Calculated properties

Ti8ON4 (P-4m2) was studied in r2SCAN, where its plasma frequency equals 2.82 eV, its Fermi-surface rms average of v_F equals 2.41 ×10⁵ m/s, its ρ_0λ product equals 17.1 ×10⁻¹⁶ Ω m², its ω_p,min equals 2.77 eV, its maximum plasma frequency equals 2.91 eV and its figure of merit ρλ along the optimal transport axis equals 16.6 ×10⁻¹⁶ Ω m².
Sr2PtRuO6 (C2/m) was studied in r2SCAN, where its plasma frequency equals 0.63 eV, its Fermi-surface rms average of v_F equals 1.48 ×10⁵ m/s, its ρ_0λ product equals 225 ×10⁻¹⁶ Ω m², its ω_p,min equals 0.17 eV, its maximum plasma frequency equals 0.77 eV and its figure of merit ρλ along the optimal transport axis equals 128 ×10⁻¹⁶ Ω m².
La10As3Se7 (C2/m) was studied in r²SCAN+rVV10, where its plasma frequency equals 4.31 eV, its Fermi-surface rms average of v_F equals 6.62 ×10⁵ m/s, its ρ_0λ product equals 18.2 ×10⁻¹⁶ Ω m², its ω_p,min equals 4.12 eV, its maximum plasma frequency equals 4.44 eV and its figure of merit ρλ along the optimal transport axis equals 17.5 ×10⁻¹⁶ Ω m².
Ca3AuSb (P21/m) was studied in r²SCAN+rVV10, where its plasma frequency equals 2.02 eV, its Fermi-surface rms average of v_F equals 3.67 ×10⁵ m/s, its ρ_0λ product equals 49.5 ×10⁻¹⁶ Ω m², its ω_p,min equals 1.41 eV, its maximum plasma frequency equals 2.79 eV and its figure of merit ρλ along the optimal transport axis equals 30.2 ×10⁻¹⁶ Ω m².
Within r2SCAN, Hf3Co2 (C2/m) is found to have a plasma frequency of 2.25 eV, a Fermi-surface rms average of v_F of 2.23 ×10⁵ m/s, a ρ_0λ product of 23.6 ×10⁻¹⁶ Ω m², an ω_p,min of 1.78 eV, a maximum plasma frequency of 2.54 eV and a figure of merit ρλ along the optimal transport axis of 19.8 ×10⁻¹⁶ Ω m².
Within r2SCAN, RhPd2Bi (P4/mmm) is found to have a plasma frequency of 2.62 eV, a Fermi-surface rms average of v_F of 3.67 ×10⁵ m/s, a ρ_0λ product of 27.4 ×10⁻¹⁶ Ω m², an ω_p,min of 2.53 eV, a maximum plasma frequency of 2.66 eV and a figure of merit ρλ along the optimal transport axis of 26.5 ×10⁻¹⁶ Ω m².
Within r2SCAN, Sr2PtZn (Amm2) is found to have a plasma frequency of 3.74 eV, a Fermi-surface rms average of v_F of 5.50 ×10⁵ m/s, a ρ_0λ product of 20.7 ×10⁻¹⁶ Ω m², an ω_p,min of 2.96 eV, a maximum plasma frequency of 4.47 eV and a figure of merit ρλ along the optimal transport axis of 16.0 ×10⁻¹⁶ Ω m².
Within r2SCAN, Zr6RuIr (I4/mmm) is found to have a plasma frequency of 3.84 eV, a Fermi-surface rms average of v_F of 3.92 ×10⁵ m/s, a ρ_0λ product of 14.2 ×10⁻¹⁶ Ω m², an ω_p,min of 2.85 eV, a maximum plasma frequency of 4.25 eV and a figure of merit ρλ along the optimal transport axis of 11.5 ×10⁻¹⁶ Ω m².
Within r2SCAN, SrCaPt2Ga2 (P-3m1) is found to have a plasma frequency of 5.53 eV, a Fermi-surface rms average of v_F of 7.13 ×10⁵ m/s, a ρ_0λ product of 12.7 ×10⁻¹⁶ Ω m², an ω_p,min of 3.16 eV, a maximum plasma frequency of 6.39 eV and a figure of merit ρλ along the optimal transport axis of 9.82 ×10⁻¹⁶ Ω m².
Ca2Cu3AgGe4 (P-4m2) was studied in r2SCAN, where its plasma frequency equals 5.73 eV, its Fermi-surface rms average of v_F equals 7.99 ×10⁵ m/s, its ρ_0λ product equals 12.4 ×10⁻¹⁶ Ω m², its ω_p,min equals 5.32 eV, its maximum plasma frequency equals 5.92 eV and its figure of merit ρλ along the optimal transport axis equals 11.4 ×10⁻¹⁶ Ω m².
Within r2SCAN, Mg6Ni2Rh (Immm) is found to have a plasma frequency of 3.89 eV, a Fermi-surface rms average of v_F of 4.60 ×10⁵ m/s, a ρ_0λ product of 16.4 ×10⁻¹⁶ Ω m², an ω_p,min of 3.34 eV, a maximum plasma frequency of 4.25 eV and a figure of merit ρλ along the optimal transport axis of 14.5 ×10⁻¹⁶ Ω m².
Within r2SCAN, Hf3Zn2Ga2 (Immm) is found to have a plasma frequency of 4.49 eV, a Fermi-surface rms average of v_F of 5.17 ×10⁵ m/s, a ρ_0λ product of 13.7 ×10⁻¹⁶ Ω m², an ω_p,min of 2.87 eV, a maximum plasma frequency of 6.33 eV and a figure of merit ρλ along the optimal transport axis of 7.50 ×10⁻¹⁶ Ω m².